DFT results

Crystal & Symmetry & Theory & Remark & Net magnetic moment [μB per formula unit] \\
\hline
Ta2ReRu & Fm-3m & r2SCAN & - & 0.00 \\
Fe$_2$BaSe$_4$ & I422 & r2SCAN & - & 0.00 \\
GaSCl & Pmn2$_1$ & PBE & - & 0.00 \\
Ni$_2$KGe$_2$ & I4/mmm & r2SCAN & - & 0.00 \\
SnRh$_6$Mn$_5$ & Immm & r2SCAN & - & 0.00 \\
Ir$_5$ScY$_2$Si$_2$ & P4/mbm & r2SCAN & - & 0.00 \\
NaIO$_3$ & R3c & r2SCAN+rVV10 & - & 0.00 \\
OsMg$_2$Br$_6$ & R$\bar{3}$ & r2SCAN+rVV10 & - & 0.00 \\
SrGd2Fe2O7 & I4/mmm & r2SCAN+U & - & 0.00 \\
GaZnMn$_2$ & P4/mmm & MS-B86bl & other calculations of this phase find no net moment & 5.57 \\
ilmenite NaSbO$_3$ & R$\bar{3}$ & r2SCAN & - & 0.00 \\
layered perovskite Ta$_2$PrRbO$_7$ & P4/mmm & r2SCAN & 4f moments left out & 0.00 \\
RhTi$_2$La & Cmcm & r2SCAN & the magnetic order is undecided & 0.00 \\
Mo$_2$Zn$_3$O$_9$ & P2$_1$/m & r2SCANh & - & 0.00 \\
neodymium palladium hydride NdPd3H4 & Pm-3n & r2SCAN+rVV10 & 4f moments left out & 0.00 \\
CsNiCl3 & Pm-3m & r2SCAN+U & - & 0.00 \\